First-principles data

## triclinic C7H3ClN2O2 (P-1, #2)
r2SCAN+D3(BJ) results
unit-cell volume: 364.9 Å³
number of atoms in the cell: 30

## β-lead difluoride
GGA-PBE results
unit cell volume (12 atoms): 215.3 Å³

## monoclinic Sr2CuIn3 (Cm, #8)
HSE06 hybrid DFT results
unit cell volume (12 atoms): 335.0 Å³

## Ti2ZrMoC4 (P2/m)
GGA-PBE results
unit cell volume (Z = 1): 86.89 Å³